Calculated properties

Q: What does r2SCAN meta-GGA give for Sn2SbTe3 (P-3m1)?
A: The unit cell volume (6 atoms) is 189.7 Å³.

Task: estimate the vdW-DF3-opt2 result for rhombohedral BaSiF (R-3m).
Answer: volume of the conventional unit cell (hexagonal axes, 18 atoms) 413.8 Å³ and volume per atom 22.99 Å³

Task: estimate the r2SCAN meta-GGA result for monoclinic ScGeNbO6 (P21/c).
Answer: volume of the conventional unit cell 388.1 Å³, number of atoms in the cell 36 and volume per atom 10.78 Å³

Task: estimate the r2SCAN meta-GGA result for GaAlBP3 (Cm).
Answer: volume of the conventional unit cell (Z = 2) 206.0 Å³ and volume per atom 17.17 Å³

Task: estimate the r2SCAN+U result for tetragonal WAl2O6 (P42/mnm).
Answer: conventional cell volume (18 atoms) 173.2 Å³

Q: What does PET-OMat-S (machine-learned potential) give for Zr3Co4Ge4 (Immm)?
A: The conventional cell volume (22 atoms) is 331.2 Å³ and the volume per atom is 15.05 Å³.

Q: What does r2SCAN+rVV10 give for triclinic Hg3CuTe2I3 (P1)?
A: The conventional cell volume (Z = 1) is 313.4 Å³ and the volume per atom is 34.82 Å³.

Q: What does r2SCAN+rVV10 give for monoclinic IrPtS4 (C2/m)?
A: The cell volume V is 209.2 Å³, the number of atoms in the cell is 12 and the volume per atom is 17.43 Å³.

Task: estimate the r2SCAN meta-GGA result for orthorhombic silicon diselenide (C2221).
Answer: unit cell volume (24 atoms) 689.8 Å³

Task: estimate the r2SCAN+D3 result for SrMg3SiN4 (I41/a).
Answer: volume of the conventional unit cell 1771 Å³, number of formula units Z 16 and volume per atom 12.30 Å³

Task: estimate the DFT (PBEsol) result for PdPtSi (P4/nmm).
Answer: volume of the conventional unit cell (6 atoms) 88.63 Å³

Task: estimate the HSE06 hybrid DFT result for tetragonal ZnK3H5 (I4/mcm).
Answer: conventional cell volume (Z = 4) 634.3 Å³ and volume per atom 17.62 Å³

Task: estimate the HSE06 hybrid DFT result for MgAuCuGa (F-43m).
Answer: unit-cell volume 251.5 Å³ and number of atoms in the cell 16

Task: estimate the DFT-LDA result for tetragonal InAlPt2Ta2 (P-4m2).
Answer: volume of the unit cell 111.2 Å³ and number of formula units Z 1

Q: What does r2SCAN+rVV10 give for monoclinic MoO5Te (P21/m)?
A: The conventional cell volume is 202.2 Å³, the number of formula units Z is 2 and the volume per atom is 14.44 Å³.

Task: estimate the r2SCAN meta-GGA result for tetragonal Ti2SrSnO6 (P4mm).
Answer: conventional cell volume (10 atoms) 123.8 Å³

Q: What does r2SCAN+U give for KRa2Ni2F9 (R3m)?
A: The unit cell volume (hexagonal axes, Z = 3) is 624.5 Å³.

Q: What does r2SCAN+D3(BJ)-ATM give for tetragonal Pt2TaMg (P4/mmm)?
A: The volume of the unit cell (4 atoms) is 62.79 Å³.

Q: What does PET-OMAD-S+D3(BJ) (machine-learned potential) give for monoclinic SnSi2Ge3N8 (Pm)?
A: The volume of the unit cell is 169.9 Å³ and the number of atoms in the cell is 14.

Q: What does r2SCAN meta-GGA give for hexagonal ZnNi3CoLa (P-6m2)?
A: The volume of the unit cell is 88.74 Å³ and the number of atoms in the cell is 6.

Task: estimate the r2SCAN meta-GGA result for monoclinic MoGd2O5 (Cm).
Answer: unit-cell volume 1308 Å³, number of atoms in the cell 96 and volume per atom 13.63 Å³

Task: estimate the MACE-MPA-0 (machine-learned potential) result for orthorhombic Mo2Nb2TaSi10 (Fmmm).
Answer: volume of the unit cell (Z = 4) 842.8 Å³ and volume per atom 14.05 Å³

Q: What does r2SCAN meta-GGA give for tetragonal lithium aluminum oxide (P41212)?
A: The volume of the conventional unit cell (16 atoms) is 166.4 Å³ and the volume per atom is 10.40 Å³.

Task: estimate the HSE06+D3 result for rhombohedral caesium hexafluorobromate (R-3).
Answer: unit cell volume (hexagonal axes) 434.2 Å³, number of formula units Z 3 and volume per atom 18.09 Å³